DFT results

- ReCs2Cl6 (space group Fm-3m): r2SCAN+rVV10 nearest neighbours (Re–Cl) 2.37 Å, nearest neighbours (Cs–Cl) 3.60 Å
- InLa2Se (space group Cmcm): r2SCAN+rVV10 nearest neighbours (In–In) 2.96 Å, nearest neighbours (La–Se) 2.99 Å
- Fe2Ti4O (space group Fd-3m): DFT (r2SCAN) nearest neighbours (Ti–O) 2.12 Å, nearest neighbours (Ti–Fe) 2.45 Å
- NiCa2Si2 (space group C2/m): DFT (r2SCAN) nearest neighbours (Ni–Si) 2.32 Å, nearest neighbours (Ca–Si) 2.97 Å
- trolleite (Al4P3O15H3): DFT (r2SCAN) nearest neighbours (H–O) 0.97 Å, nearest neighbours (P–O) 1.50 Å, nearest neighbours (Al–O) 1.79 Å
- Mg8IrGa2 (space group C2/m): DFT (r2SCAN) nearest neighbours (Mg–Ir) 2.64 Å, nearest neighbours (Mg–Ga) 2.78 Å
- Ga2Ir2YLa (space group P-3m1): DFT (r2SCAN) nearest neighbours (Ir–Ga) 2.51 Å, nearest neighbours (Y–Ga) 3.05 Å, nearest neighbours (La–Ir) 3.26 Å
- NiMgLa2O6 (space group R-3): r2SCAN+U nearest neighbours (Ni–O) 1.87 Å, nearest neighbours (Mg–O) 2.02 Å, nearest neighbours (La–O) 2.46 Å